DFT results

r2SCAN+rVV10 gives Rb2Ag2US4 (space group C2/m) a valence-band effective DOS at room temperature of 1.4e+20 cm^-3, a spacing between the uppermost valence band and the next one of like spin of 0.33 eV and a depth of the opposite-spin valence-band top below the VBM of 0.79 eV.
r2SCAN+rVV10 and r2SCAN gives CH3NH3AsO2·H2O (space group P21) a C11 of 25.6 GPa, a C12 of 19.0 GPa, a C13 of 17.3 GPa, a C22 of 56.7 GPa, a C23 of 16.5 GPa and a C33 of 28.6 GPa.